Task: estimate the DFT-r2SCAN result for SrSiF (R-3m).
Answer: unit cell volume (hexagonal axes, Z = 6) 372.4 Å³

Task: estimate the DFT-r2SCAN result for Rb<sub>6</sub>Al<sub>3</sub>H<sub>4</sub>F<sub>11</sub> (Pmmm).
Answer: volume of the unit cell (48 atoms) 863.0 Å³

Task: estimate the GFN1-xTB (tight binding) result for rutile (TiO<sub>2</sub>).
Answer: cell volume V 55.62 Å³, number of formula units Z 2 and volume per atom 9.270 Å³

Q: What does BEEF-vdW give for Hf4NiAs (P4/mcc)?
A: The unit cell volume (Z = 2) is 225.5 Å³ and the volume per atom is 18.80 Å³.

Q: What does WC give for ordered NaAl<sub>0.5</sub>Ga<sub>0.5</sub>Se<sub>2</sub> (I-42m)?
A: The unit cell volume is 364.2 Å³, the number of atoms in the cell is 16 and the volume per atom is 22.76 Å³.

Q: What does PBE+U give for SbNiO<sub>3</sub> (R3)?
A: The unit cell volume (hexagonal axes) is 358.8 Å³, the number of formula units Z is 6 and the volume per atom is 11.96 Å³.

Task: estimate the SCAN+rVV10 result for SnY<sub>4</sub>S<sub>7</sub> (P-3m1).
Answer: cell volume V 304.8 Å³, number of formula units Z 1 and volume per atom 25.40 Å³

Q: What does rVV10 give for TiTaCu (P4/nmm)?
A: The conventional cell volume is 95.39 Å³, the number of formula units Z is 2 and the volume per atom is 15.90 Å³.

Q: What does DFT-PBEsol give for HfZr2SnS8 (I-4)?
A: The unit-cell volume (24 atoms) is 486.7 Å³.

Q: What does PET-MAD-S 1.6 (machine-learned potential) give for MgHfNi<sub>4</sub> (F-43m)?
A: The volume of the unit cell (Z = 4) is 308.9 Å³.

Q: What does HSEsol give for Co<sub>3</sub>GeAl<sub>2</sub> (P4/mmm)?
A: The cell volume V (Z = 1) is 67.50 Å³.

Q: What does PBE+U give for Rb<sub>2</sub>LiGdCl<sub>6</sub> (Fm-3m)?
A: The volume of the conventional unit cell (40 atoms) is 1167 Å³.